r2SCAN gives Pt2Zn [C2/m] a Fermi-level DOS projected onto Pt 5d orbitals (per eV per Pt atom) of 0.63 and a Fermi-level DOS projected onto Zn 3d orbitals (per eV per Zn atom) of 0.010. r2SCAN gives CuIn8 [I4/mmm] a Fermi-level DOS projected onto Cu 3d orbitals (per eV per Cu atom) of 0.077, a Fermi-level DOS projected onto In 5s orbitals (per eV per In atom) of 0.13 and a Fermi-level DOS projected onto In 5p orbitals (per eV per In atom) of 0.28. r2SCAN gives BaPdCuSn2 [P4/nmm] a Fermi-level DOS projected onto Ba 5d orbitals (per eV per Ba atom) of 0.56, a Fermi-level DOS projected onto Pd 4d orbitals (per eV per Pd atom) of 0.26, a Fermi-level DOS projected onto Cu 3d orbitals (per eV per Cu atom) of 0.13, a Fermi-level DOS projected onto Sn 5s orbitals (per eV per Sn atom) of 0.048 and a Fermi-level DOS projected onto Sn 5p orbitals (per eV per Sn atom) of 0.62. r²SCAN+rVV10 predicts that ZrAs2Se [P4mm] has a Fermi-level DOS projected onto Zr 4d orbitals (per eV per Zr atom) of 0.20, a Fermi-level DOS projected onto As 4s orbitals (per eV per As atom) of 0.036, a Fermi-level DOS projected onto As 4p orbitals (per eV per As atom) of 0.16 and a Fermi-level DOS projected onto Se 4p orbitals (per eV per Se atom) of 0.036.